DFT results

Bi3O2S3 (I4/mmm) by HSE -> calculated Eg 0.8 eV
Dy3InS6 (dysprosium indium sulfide) (Pnnm) by r²SCAN -> shortest In–S bond length 2.45 Å, shortest Dy–S bond length 2.72 Å
C14H11NO2S (P-1) by HSE -> calculated minimum vertical gap between the valence and conduction bands 4.60 eV, calculated Eg^SOC 4.59 eV
Ag2NiFeF7 (Imma) by r²SCAN+U and HSE06 -> maximum polar-mode LO frequency ωLO 585 cm⁻¹